Calculations on GaBaON (space group Pca2₁, No. 29) with r²SCAN yield a powder d of 3.60 pm/V, a largest d with pump and harmonic polarised alike of 7.83 pm/V and a Miller ratio of 0.072 pm/V.
Calculations on CdAg₄Ge₂S₇ (space group Cc, No. 9) with r²SCAN yield a powder d of 21.9 pm/V, a largest d with pump and harmonic polarised alike of 48.7 pm/V and a Miller ratio of 0.123 pm/V.
With r²SCAN, we obtain for TiNb2O7 (space group Cm) a powder d of 3.19 pm/V, a largest d with pump and harmonic polarised alike of 7.31 pm/V and a Miller ratio of 0.045 pm/V.
Calculations on ordered Sn₀.₇₅Ge₀.₂₅Se (space group Pm, No. 6) with r²SCAN yield a powder d of 73.5 pm/V, a largest d with pump and harmonic polarised alike of 127 pm/V and a Miller ratio of 0.029 pm/V.
With r²SCAN, we obtain for HfZnCu₂S₄ (space group I-42m, No. 121) a powder d of 18.0 pm/V, a largest d with pump and harmonic polarised alike of 24.6 pm/V and a Miller ratio of 0.066 pm/V.
With r²SCAN, we obtain for ordered W₀.₂₅Mo₀.₇₅Se₂ (space group P-6m2, No. 187) a powder d of 4.14 pm/V, a largest d with pump and harmonic polarised alike of 6.00 pm/V and a Miller ratio of 0.003 pm/V.
With r²SCAN, we obtain for CsTaB2O6 (space group Pmn21) a powder d of 0.31 pm/V, a largest d with pump and harmonic polarised alike of 0.63 pm/V and a Miller ratio of 0.029 pm/V.
With r²SCAN, we obtain for zinc diphosphide (ZnP₂) (space group Pna2₁, No. 33) a powder d of 28.2 pm/V, a largest d with pump and harmonic polarised alike of 47.7 pm/V and a Miller ratio of 0.056 pm/V.
With r²SCAN, we obtain for SrSnN2 (space group I-42d) a powder d of 8.20 pm/V, a largest d with pump and harmonic polarised alike of 11.2 pm/V and a Miller ratio of 0.072 pm/V.
With r²SCAN, we obtain for LaGeBO5 (space group P31) a powder d of 0.92 pm/V, a largest d with pump and harmonic polarised alike of 1.34 pm/V and a Miller ratio of 0.062 pm/V.
Calculations on sillenite bismuth silicon oxide with r²SCAN yield a powder d of 4.09 pm/V, a largest d with pump and harmonic polarised alike of 5.58 pm/V, a refractive index of 2.376 and a Miller ratio of 0.041 pm/V. In the lab, it shows a refractive index of 2.55 (at 650 nm).
Calculations on SiO2 (space group I-43m) with r²SCAN yield a powder d of 0.20 pm/V, a largest d with pump and harmonic polarised alike of 0.27 pm/V, a refractive index of 1.372 and a Miller ratio of 0.286 pm/V. In experiments on SiO2 (amorphous, fused quartz), the refractive index is 1.46 (visible).